CuNiMnO4 (space group #74) was studied in r²SCAN+U with independent particles and r²SCAN+U's gap, at long wavelengths, where its IPA birefringence Δn(0) in the static limit equals 0.554 and its independent-particle refractive index in the long-wavelength limit equals 2.80.